[r²SCAN+rVV10] orthorhombic TlYMnSe3 (space group Cmcm): Mn-site μ_spin magnitude (incl. SOC) = 4.10 μB